Computed values

Within PET-OMAD-S+D3(BJ) (machine-learned potential), mixed-valence perovskite CsAuCl3 is found to have a conventional cell volume (20 atoms) of 537.3 Å³ and a volume per atom of 26.87 Å³.